First-principles data

YPt2Ag [I4/mmm] | r2SCAN meta-GGA | unscreened Drude plasma energy: 4.95 eV | ħω of the lowest plasmon: 12.19 eV | interband absorption edge: 0.47 eV | solar absorptivity of the opaque material: 44 % | T_vis of a 10 nm film: 18 % | energy width ΔE of the hyperbolic window: 0.00 eV
amorphous boron-nitrogen (59 at.% B and 41 at.% N, 3.486 g/cc) | r2SCAN+rVV10 (remark: a learned potential made the glass; the glass is under strong stress) | constant-volume specific heat (harmonic approximation, 100 K): 0.0623 kJ/(kg K) | constant-volume specific heat (harmonic approximation, 150 K): 0.186 kJ/(kg K) | constant-volume specific heat (harmonic approximation, 200 K): 0.353 kJ/(kg K) | constant-volume specific heat (harmonic approximation, 250 K): 0.538 kJ/(kg K) | constant-volume specific heat (harmonic approximation, 300 K): 0.721 kJ/(kg K) | constant-volume specific heat (harmonic approximation, 400 K): 1.04 kJ/(kg K)
SnTaS2 [P63/mmc] | PBEsol+SOC | unscreened plasma frequency: 4.4 eV | ⟨v_F²⟩^(1/2): 0.67 ×10⁶ m/s | logarithmic moment ωln of the Eliashberg function: 12 meV | coupling-weighted RMS phonon energy: 18 meV | Eliashberg function moment 2∫ω α²F(ω) dω: 170 meV² | median phonon energy weighted by α²F(ω)/ω: 12 meV
NbWSi3C5 [P3m1], neutral C vacancy defect (site 4 of 5), 40-atom cell, from the pure elements | N12 (remark: doubtful: it includes the strain energy of another functional's geometry) | E_form: 0.1 eV
YZrAl4 [F-43m] | r2SCAN meta-GGA | lightness (L*): 82 | a*: 0.00 | CIELAB b*: 4 | C* value in CIELAB color space: 4
BaZr(BO3)2 [R-3c] | GW (G₀W₀@r2SCAN) | calculated Eg: 7.2 eV
NaICl2 [C2/c], +2% biaxial strain in the (001) plane | PBE0 | average volume per atom: 33 Å^3/atom
ZrPt7 [I4/mmm] | r2SCAN meta-GGA | volume-normalized absorption cross section of a small nanosphere in water (400–700 nm): 13 μm²/μm³ | volume-normalized absorption cross section of a small nanosphere in water (700–1350 nm): 3.1 μm²/μm³